First-principles data

Crystal & Symmetry & Method & Remark & Result \\
\hline
Ni3In2Se2 & R-3m & r2SCAN meta-GGA & - & unit-cell volume (hexagonal axes) 360.1 Å³; number of formula units Z 3 \\
WP (tungsten monophosphide) & P6̄m2 & optB88-vdW & - & unit-cell volume 29.61 Å³; number of formula units Z 1; volume per atom 14.80 Å³ \\
La₃Al & Pm3̄m & DFT (PBEsol) & - & unit-cell volume 116.7 Å³; number of formula units Z 1 \\
KNiP₃O₉ & R3 & r2SCAN+U+rVV10 & - & unit-cell volume (hexagonal axes, Z = 3) 603.5 Å³ \\
chalcopyrite silver indium ditelluride & - & HSE06 hybrid DFT & - & unit-cell volume (Z = 4) 547.4 Å³; volume per atom 34.21 Å³ \\
FePt2Ni & Cmmm & PET-OMat-S (machine-learned potential) & - & unit-cell volume 105.8 Å³; number of formula units Z 2; volume per atom 13.23 Å³ \\
ordered GaSe₀.₂₅S₀.₇₅ & Pm & MACE-MPA-0+D3(BJ) (machine-learned potential) & - & unit-cell volume (8 atoms) 182.8 Å³ \\
UMoO₆ (uranyl molybdate) & P4/nmm & r2SCAN meta-GGA & - & unit-cell volume (Z = 2) 393.3 Å³ \\
guanajuatite (bismuth triselenide) & - & GFN1-xTB (tight binding) & doubtful: it relaxed to a cell whose proportions differ from the given one's by over 8% & unit-cell volume 503.2 Å³; number of atoms in the cell 20 \\
BaAg₂SiSe₄ & I4̄2m & SevenNet-0 (machine-learned potential) & - & unit-cell volume (16 atoms) 437.1 Å³; volume per atom 27.32 Å³ \\
Zr₄TiMoN₆ & Amm2 & PET-OMat-S (machine-learned potential) & - & unit-cell volume 271.7 Å³; number of atoms in the cell 24 \\
Sr₄SnS₅ & I4/m & DFT-LDA & - & unit-cell volume 508.8 Å³; number of formula units Z 2; volume per atom 25.44 Å³ \\